Computed values

crystal & symmetry & method & heat capacity Cv at 50 K [J/(mol K)] & heat capacity Cv at 100 K [J/(mol K)] & heat capacity Cv at 200 K [J/(mol K)] & heat capacity Cv at 298 K [J/(mol K)] & heat capacity Cv at 600 K [J/(mol K)] & heat capacity Cv at 1000 K [J/(mol K)] \\
\hline
Ca2MnN3 & C2/c & r²SCAN & 15.6 & 50.4 & 94.8 & 115.8 & 138.6 & 145.2 \\